Compound; Space group; Functional; Result
Ti2B; C2/m; HSE06; volume of the unit cell (12 atoms) 154.1 Å³
cubic Rb2NaBeF6; Fm-3m; mBEEF; "unit cell volume 561.2 Å³; number of atoms in the cell 40"